DFT results

Ca2Al2SiO7 (P-421m) by r2SCAN -> ε(0) 8.8; vs expt.: static permittivity = 8.2 (gehlenite, 298 K, at 1 MHz)
CsH3PO3F (P21/c) by r2SCAN and r2SCAN+rVV10 -> ε(0) 5.4